We ran r²SCAN on Al4GaSb5 (Imm2, #44) and found that its unit-cell volume is 587.0 Å³ and its number of formula units Z is 2.